Sr2ZrSnO6 (space group Fm-3m); MACE-MPA-0 (machine-learned potential); cell volume V 570.3 Å³; number of formula units Z 4
Cu2CdGeS2Se2 (space group Fmm2, #42); HSE06; conventional cell volume 695.5 Å³; number of atoms in the cell 32
fluorite-type strontium dichloride (space group Fm-3m, #225); r2SCAN; cell volume V 342.2 Å³; number of atoms in the cell 12; volume per atom 28.52 Å³
PaNi2BC2 (space group I4mm); r2SCAN; cell volume V 126.5 Å³; number of formula units Z 2
B4 zinc monoxide; r2SCAN; unit cell volume (Z = 2) 47.56 Å³; volume per atom 11.89 Å³
IrTaO4 (space group P-42_1m, #113); r2SCAN; conventional cell volume 135.8 Å³; number of formula units Z 2; volume per atom 11.32 Å³
Rb2Zn2As2Br (space group I4/mmm, #139); r2SCAN; unit cell volume (Z = 2) 379.1 Å³; volume per atom 27.08 Å³
ScHf15N8 (space group Imm2, #44); r2SCAN; cell volume (48 atoms) 737.3 Å³